First-principles data

r2SCAN+rVV10 shifted to the HSE06 gap predicts that K2NaIrBr6 in R-3 has a refractive index for 589 nm light polarised normal to the c axis of 1.99 and a RI at 589 nm (along c) of 2.00.

r2SCAN+rVV10 shifted to the HSE06 gap gives trigonal RbPbScCl₆ in No. 163 a refractive index for 589 nm light polarised normal to the c axis of 1.83 and a RI at 589 nm (along c) of 1.76.

r2SCAN shifted to the HSE06 gap gives orthorhombic Na₂LiUSe₄ in No. 69 a refractive index n_a at 589 nm of 2.81, a n_b(589 nm) of 2.92 and a RI at 589 nm (along c) of 3.04.

r2SCAN+rVV10 shifted to the HSE06 gap gives monoclinic (NH₃)₂·H₂O in No. 14 a refractive index nearly perpendicular to (100) at a wavelength of 589 nm of 1.46, a 589 nm refractive index for polarization 3° off the c-axis of 1.47 and a n_b(589 nm) of 1.51.

r2SCAN shifted to the HSE06 gap + SOC predicts that rhombohedral NaPaN₂ in No. 166 has a refractive index for 589 nm light polarised normal to the c axis of 2.65 and a RI at 589 nm (along c) of 2.20.

r2SCAN shifted to the HSE06 gap gives monoclinic GeAs₂O₄ in No. 14 a 589 nm refractive index for polarization 41° off the c-axis of 2.02, a n_b(589 nm) of 2.04 and a RI at 589 nm (vibration direction 21° from a) of 2.09.

r2SCAN+rVV10 shifted to the HSE06 gap predicts that Ba2LaInSe4 in P2/m has a refractive index nearly perpendicular to (100) at a wavelength of 589 nm of 2.85, a n_b(589 nm) of 2.88 and a 589 nm refractive index for polarization 3° off the c-axis of 3.14.

r2SCAN+rVV10 shifted to the HSE06 gap gives monoclinic Sr(O₂)Br₂ in No. 12 a 589 nm refractive index for polarization 23° off the c-axis of 1.56, a n_b(589 nm) of 1.60 and a RI at 589 nm (vibration direction 14° from a) of 1.66.

r2SCAN+rVV10 shifted to the HSE06 gap predicts that orthorhombic OF₂ in No. 62 has a refractive index n_a at 589 nm of 1.60, a n_b(589 nm) of 1.26 and a RI at 589 nm (along c) of 1.45.

r2SCAN shifted to the HSE06 gap predicts that orthorhombic LiCuPdO₄ in No. 74 has a refractive index n_a at 589 nm of 2.70, a n_b(589 nm) of 2.72 and a RI at 589 nm (along c) of 2.72.

r2SCAN+U+rVV10 shifted to the HSE06 gap predicts that triclinic K₂TlTiCl₆ in No. 2 has a n (λ = 589 nm, E at 19° to b) of 1.81, a RI at 589 nm (vibration direction 40° from a) of 1.83 and a RI at 589 nm (vibration direction 58° from a) of 1.85.

r2SCAN+U shifted to the HSE06 gap gives rhombohedral Mn₂O₃ in No. 148 a refractive index for 589 nm light polarised normal to the c axis of 3.67 and a RI at 589 nm (along c) of 3.11. When Mn2O3 (phase not stated) is measured, the refractive index is 2.33 (at 589 nm).